According to r2SCAN, Mg14MnZn (space group Amm2) has a plasma frequency of 4.96 eV, a rms Fermi velocity of 7.29 ×10⁵ m/s, a resistivity times mean free path of 16.1 ×10⁻¹⁶ Ω m², a lowest plasma frequency of 4.54 eV, a highest plasma frequency of 5.17 eV and a resistivity times mean free path along best axis of 14.8 ×10⁻¹⁶ Ω m².
According to PET-OMat-S (machine-learned potential), hexagonal TaB2 (space group No. 194) (remark: without LO-TO splitting) has a highest zone-center phonon of 872 cm-1.
According to PBEsol+DMFT, tetragonal RuCoSi (space group No. 129) ((001) biaxial strain, ε∥ = +3%, ε⊥ = 0) has a largest lasting moment of a d shell in the paramagnet of 0.332 μB, a largest instantaneous moment of a d shell of 1.523 μB and a mass enhancement of the quasiparticles of 1.501.
According to PBE0, Cs2KSbF6 (space group Fm-3m) has a calculated band gap of 6.08 eV.